First-principles data

Sc2HfCdC [P4/mmm], lattice fixed to that of Sc2HfInC / LDA (VWN) / N(E) within ~0.2 eV of E_F: 0.775 states/eV per atom
AgCuPtF6 [P42nm] / r²SCAN (remark: elastically unstable) / density: 6.42 g/cm³
Zr2ON2 [P1], vacant zirconium site, 1a site (0.79, 0.32, 0.04), most favorable growth conditions for the defect / r2SCAN with HSE06 band edges (remark: further charges may be stable) / ΔE_f(q = -3) with the Fermi energy at the VBM: 11.24 eV / ΔE_f(q = -4) with the Fermi energy at the VBM: 12.36 eV
Ca4BiSbO [I4mm] / r2SCAN + spin-orbit coupling (remark: The undoped crystal's own electrons and holes change the coefficient by 10 μV/K or more up to 10¹⁸ per cm³ at 900 K, and the second set's often at heavier doping and lower temperature too. Those values hang on the gap, and on giving electrons and holes the same relaxation time. r2SCAN usually makes a gap too narrow. HSE06 gives these bands a gap of 1.09 eV) / undoped thermopower at 600 K with ∇T along a: -134 uV/K / undoped thermopower at 900 K with ∇T along a: -96 uV/K / c-axis Seebeck coefficient α_c (undoped, T = 600 K): 245 uV/K / c-axis Seebeck coefficient α_c (undoped, T = 900 K): 209 uV/K
BaPdPtO6 [P312], at 300 K / r²SCAN / median speed of the phonons responsible for heat conduction along the hardest heat-flow direction: 1.5 km/s / κ-weighted median phonon lifetime for transport along the least conductive direction: 16 ps
Ca6MnN5 [P63/mcm] / HSE / calculated bandgap: 2.37 eV
Y2MgMnO6 [P21/c] / r2SCAN+U / shear elastic modulus: 101 GPa / Young's modulus: 256 GPa / ν: 0.26 / density: 5.39 g/cm³ / bulk modulus B: 181 GPa / universal elastic anisotropy index: 0.10
Sr2Cu(AsO4)2 [C2/m] / r²SCAN / phonon cutoff frequency: 931 cm-1 / frequency of the uppermost LO branch as q → 0: 919 cm-1 / ⟨ω_ph⟩: 360 cm-1 / Debye temperature Θ_D based on the mean phonon frequency ⟨ω⟩: 690 K / largest phonon band gap: 199 cm-1 / ZPE: 66.9 meV per atom